1. CuGeTm [P63/mmc, hexagonal]: r2SCAN field gradient Vzz (Cu) 6.53 ×10²¹ V/m², field gradient's asymmetry (Cu) 0.00, quadrupole coupling size (Cu) 34.7 MHz, highest NQR line (Cu) 17.4 MHz, field gradient Vzz (Ge) 0.92 ×10²¹ V/m², field gradient's asymmetry (Ge) 0.00
2. F15Hf3In [R-3c, rhombohedral]: r2SCAN quadrupole coupling size (Hf) 847 MHz, highest NQR line (Hf) 174 MHz
3. Zr6Rh5Pd [Immm]: r2SCAN interband ε2 (3 eV) 10, interband ε2 (5 eV) 12
4. K3O3Tc [Cmcm, orthorhombic]: r2SCAN calculated least direct gap 1.89 eV
5. Co8FeNi [Pm, monoclinic], aluminum at the iron position, site fraction 1/4: r2SCAN density of states within about 0.4 eV of the Fermi level 0.825 states/eV per atom, spin polarisation near the Fermi level -68.70 %, net spin moment of the cell 66.83 μB, largest spin moment on one atom 2.865 μB
6. Be2Co3Si [P-3m1, trigonal]: r2SCAN spin polarisation of the current, negative for the minority spin 0.00 %, lowest plasma frequency of any direction 5.15 eV, highest plasma frequency of any direction 5.38 eV, resistivity times mean free path 11.5 10⁻¹⁶ Ω m², resistivity times mean free path, along the best axis 11.3 10⁻¹⁶ Ω m², resistivity times mean free path, along the worst axis 11.8 10⁻¹⁶ Ω m²
7. GeLaN2 [C2/c, monoclinic]: r2SCAN electrons per atom (filled shells, Ge 4p) 1.4, band centre from the valence band top (filled shells, Ge 4p) -3.46 eV, electrons per atom (filled shells, N 2p) 4.1, band centre from the valence band top (filled shells, N 2p) -2.59 eV
8. AuI4O12Tl [C2, monoclinic]: r2SCAN shifted to the HSE06 gap refractive index at 589 nm (along b) 2.05, refractive index at 589 nm (at 7° from a) 2.19, refractive index at 589 nm (nearly perpendicular to the ab plane) 2.28